At the DFT-r2SCAN level, orthorhombic Sc$_3$SiSe$_2$ (No. 71) (spin-orbit: if heavy) shows an Allen-Dynes logarithmic average frequency ω$_{ln}$ (r2SCAN, any SOC correction included) of 22.8 meV and a λ × mean-squared phonon energy from r2SCAN (SOC correction included, if any) of 149 meV².